First-principles data

Within r²SCAN, Zr<sub>3</sub>As (P4<sub>2</sub>/n) is found to have a total spin moment of 0.00 μB/formula unit.
BaPu2O6 (P-31m) was studied in r²SCAN, where its total spin moment equals 6.00 μB/formula unit.
Within PBEsol, Hf2Zr2WC5 (P63/mmc) is found to have a total spin moment of 0.00 μB/formula unit.
Within r²SCAN, Fe<sub>2</sub>GeAs (P-6m2) is found to have a total spin moment of 0.00 μB/formula unit.
Within r2SCAN+rVV10, Cs<sub>2</sub>AgCuBr<sub>6</sub> (I4/mmm) is found to have a total spin moment of 0.00 μB/formula unit.
CrNbHfN<sub>3</sub> (Imm2) was studied in HSE06 (remark: another spin order may be lower), where its total spin moment equals 2.59 μB/formula unit.
Within r²SCAN, Pb<sub>2</sub>Sc<sub>12</sub>N<sub>8</sub>S<sub>3</sub> (P-6m2) is found to have a total spin moment of 0.00 μB/formula unit.
Within r²SCAN, L12 PtNi3 (Pm-3m) is found to have a total spin moment of 2.90 μB/formula unit.